La3Ni4Ga2 [C2/m]; r2SCAN; 50 K vibrational entropy: 55.8 J/(mol K); 100 K vibrational entropy: 153.0 J/(mol K); 200 K vibrational entropy: 287.1 J/(mol K); 298 K vibrational entropy: 371.7 J/(mol K); 600 K vibrational entropy: 526.5 J/(mol K); 1000 K vibrational entropy: 639.9 J/(mol K)
Mo3PN4 [Pnma]; PET-MAD, harmonic, on a structure that the potential relaxed and DFT didn't; upper-to-lower edge frequency ratio of the lowest phonon band gap (machine-learning potential, 1 if no gap): 1.02; EZP (ML potential): 75.9 meV per atom; MLIP vibrational entropy S_vib at 298 K: 121.6 J/(mol K)
BaFeCoP2 [I-4m2]; PBEsol+DMFT; γel: 5.605 mJ/(mol K²)
SrP2O6 [P21/c]; r2SCAN; Cv (T = 50 K): 30.6 J/(mol K); Cv (T = 100 K): 67.5 J/(mol K); Cv (T = 200 K): 114.3 J/(mol K); Cv (T = 298 K): 144.9 J/(mol K); Cv (T = 600 K): 191.7 J/(mol K); Cv (T = 1000 K): 210.6 J/(mol K)
C15 LaPt2; r2SCAN; total e–ph coupling constant: 0.22; partial λ of the lowest three phonon branches relative to λ_tot: 29 %; superconducting transition temperature: 0.00 K; Tc^aniso: 0.00 K; renormalized Sommerfeld coefficient γ0(1 + λep): 2.6 mJ/(K² mol of formula units); total density of states at EF (spin up + spin down): 0.30 per eV per atom [observed: superconducting temperature 0.46 K, Sommerfeld coefficient 1.17 mJ/(mol K²) (low-temperature heat capacity)]
Ba6Pt2PI3 [C2/m]; r2SCAN+rVV10; distance to the convex hull: 33 meV per atom; cohesive energy: 4.20 eV/atom; density of states at the Fermi level: 0.66 per eV per atom; Sommerfeld constant without mass enhancement: 18.8 mJ/(mol K²); density ρ: 5.82 g/cm3; SOC-corrected formation energy: -1.381 eV/atom
K2NaCuF6 [Fm-3m]; r2SCAN; 50 K vibrational entropy: 28 J/(mol K); 100 K vibrational entropy: 91 J/(mol K); 200 K vibrational entropy: 202 J/(mol K); 298 K vibrational entropy: 284 J/(mol K); 600 K vibrational entropy: 446 J/(mol K); 1000 K vibrational entropy: 571 J/(mol K)
NbVSn [I4mm]; r2SCAN; distance to the convex hull: 87 meV per atom; cohesive energy: 4.89 eV/atom; density of states at the Fermi level: 0.43 per eV per atom; Sommerfeld constant without mass enhancement: 3.03 mJ/(mol K²); density ρ: 8.27 g/cm3; SOC-corrected formation energy: -0.103 eV/atom
MgZrCuAg [F-43m]; PET-OMAD-S (machine-learned potential); min. optical phonon freq. at Γ (imag. as negative): 98.82 cm^-1; linear CTE α_avg (300 K): 13.85 ppm/K; Gruneisen gamma at 300 K: 1.795; constant-pressure heat capacity at 300 K: 97.00 J/(mol K); entropy S at T = 298.15 K: 148.56 J/(mol K)
a-Ta0.76Mo0.19Ni0.05; r2SCAN (remark: a learned potential made the glass; some cells are partly ordered); vibrational contribution to the entropy at 300 K: 4.68 k_B per atom; zero-point vibrational energy: 24.8 meV per atom
CaFeIrGe2 [I-4m2], biaxial ε∥ = +1.5%, (100) plane; PBEsol+DMFT; γel: 28.165 mJ/(mol K²)
Ni4AlSi3 [R3]; r2SCAN, harmonic, at constant volume; molar heat capacity at constant volume at 298 K (harmonic, r²SCAN): 175.2 J/(mol K)